The (101) surface of alpha-cristobalite GeO2 in P41212 (12.3 Å film) was studied in LDA, where its surface energy equals 0.79 J/m2.

Within r²SCAN+rVV10, the (310) surface of Na2AuBi in Cmcm (ending in Na over Bi, Na and 2 Au) is found to have a surface energy of 0.45 J/m2.

Within r²SCAN, a (101) slab of Re₂MoIrCu₂S₈ in I4̄2m, #121 (remark: may be polar) is found to have a surface energy of 1.01 J/m2.

Within r²SCAN, a (101̄3) slab of GaCo₃Sc₂ in P6₃/mmc, #194 is found to have a surface energy of 1.88 J/m2.

A (101̄2) slab of PtYAs in P6̄m2, #187 was studied in r²SCAN, where its surface energy equals 1.25 J/m2.

A (001) slab of phosphophyllite (Zn₂Fe(PO₄)₂·4H₂O) (terminated by O (out of PO), with O, H, P (out of PO) and H beneath) was studied in r²SCAN+U, where its surface energy equals 0.57 J/m2.

Within AM05, the (010) surface of Cs4RhO4 in C2/m (13.2 Å film) (remark: doubtful: it includes the strain energy of another functional's geometry) is found to have a surface energy of 0.44 J/m2.

The (01-15) surface of CaInO2 in R-3m was studied in r²SCAN, where its surface energy equals 0.04 J/m2.

The (100) surface of FeAsSe in P21/c (10.7 Å film) was studied in HSE06 (remark: doubtful: it includes the strain energy of another functional's geometry), where its surface energy equals 1.10 J/m2.

The (010) surface of Zr8ZnAl5 in Cmmm was studied in r²SCAN, where its surface energy equals 1.95 J/m2.

A (101̄0) slab of In₃Pt₂ in P3̄m1, #164 (3.9 Å film) was studied in LDA (remark: doubtful: it includes the strain energy of another functional's geometry), where its surface energy equals 1.59 J/m2.

Within PBEsol+D3(BJ), a (010) slab of ZnCdMgSe₃ in Imm2, #44 (6.2 Å film) (remark: doubtful: it includes the strain energy of another functional's geometry) is found to have a surface energy of 0.65 J/m2.

Within rev-vdW-DF2, a (100) slab of B₃N₂P in I4̄m2, #119 (5.5 Å film) (remark: doubtful: it includes the strain energy of another functional's geometry) is found to have a surface energy of 1.61 J/m2.

Within r²SCAN, a (001) slab of LaP₇ in P2₁/c, #14 (P-terminated, with P, P and P beneath) is found to have a surface energy of 0.72 J/m2.

A (011) slab of Ca₇HgO₁₆ in P1, #1 was studied in r²SCAN, where its surface energy equals 0.65 J/m2.

Within r²SCAN, a (101̄0) slab of GaPdMg in P6̄2m, #189 (14.9 Å film) is found to have a surface energy of 1.13 J/m2.